compound & space group & theory & result \\
\hline
Ag3La3Pd & Imm2, no. 44 & r2SCAN & mean Bader charge on lanthanum atoms 1.38 e; mean Bader charge on palladium atoms -1.10 e; mean Bader charge on silver atoms -1.01 e \\
CuMgPdPt & Pmmm, no. 47 & r2SCAN & mean Bader charge on magnesium atoms 1.62 e; mean Bader charge on palladium atoms -0.64 e; mean Bader charge on platinum atoms -1.10 e; mean Bader charge on copper atoms 0.12 e \\